Simulation summary

BiIn$_2$Mg$_2$ (space group #2) by r²SCAN+rVV10 => B$_0$ 45 GPa
Cd2BeO3 (space group Cmc21) by r2SCAN => EFG tensor eigenvalue V$_{zz}$ for Cd 5.22 ×10²¹ V/m², EFG asymmetry parameter η at the Cd site 0.90, EFG tensor eigenvalue V$_{zz}$ for Be -0.05 ×10²¹ V/m², EFG asymmetry parameter η at the Be site 0.31, magnitude of e²qQ/h at the Be site 0.064 MHz, max. NQR freq. (Be) 0.033 MHz
GdCu4Ag (space group F-43m) by r2SCAN => ω$_{max}$ 268 cm-1, average phonon frequency 138 cm-1, Θ$_D$ from the first moment of the phonon DOS 265 K, largest gap in the phonon spectrum 8 cm-1, ZPE 25.7 meV per atom, specific isochoric heat capacity c$_v$ at T = 298 K 0.277 J/(g K)
Ca$_4$Sr$_2$Sb$_3$F$_2$ (space group #139) by r²SCAN+rVV10 => L* 58, redness (a*) -5, yellowness (b*) -10, chroma (C*$_{ab}$) 11
Fe$_6$O$_7$F$_5$ (space group #5) by r²SCAN+U => V/N 11 Å³/atom
CsK3As2O5 (space group Cm) by r²SCAN shifted to the HSE06 gap => static refractive index n(0) 1.73, high-frequency dielectric constant 2.99, 589 nm refractive index 1.77, static electronic birefringence 0.087, refractive-index anisotropy at 589 nm 0.104, V-number 26
MgCdSn2As4 (space group I-4), (114) surface by r²SCAN+rVV10 => γ$_{surf}$ 0.8 J/m²
1T-TaSe$_2$ contact to ML tungsten disulfide by r²SCAN+rVV10 => energy per unit area to separate the interface into unrelaxed slabs 0.297 J/m², interfacial separation d$_{int}$ 3.36 angstrom, WF of the contact 4.83 eV
Zn$_4$MgO$_5$ (space group #160) by r2SCAN => lowest Γ-point phonon frequency excluding acoustic modes (imaginary reported as negative) 57.53 cm-1, mean κ$_{lat}$ (T = 300 K) 33.20 W m⁻¹ K⁻¹, κ$_L$ (⊥ c, 300 K) 37.74 W m⁻¹ K⁻¹, direction-averaged lattice contribution to the thermal conductivity at room temperature with every element isotopically pure 36.17 W m⁻¹ K⁻¹
Zn$_3$MgO$_4$ (space group #8), p-type transport by HSE06+SOC => (S²σ/τ)_max at room temperature 16 ×10¹⁰ W/(m K² s), (S²σ/τ)_max at T = 600 K 41 ×10¹⁰ W/(m K² s), (S²σ/τ)_max at T = 900 K 60 ×10¹⁰ W/(m K² s)
InLa$_5$Te$_4$ (space group #87) by r²SCAN+rVV10, with independent particles => k$_{film}$(365 nm) 1.09, film refractive index at 365 nm 2.68
MgHg4Te5 (space group I-4), (100) surface by r2SCAN => γ$_{surf}$ 0.1 J/m²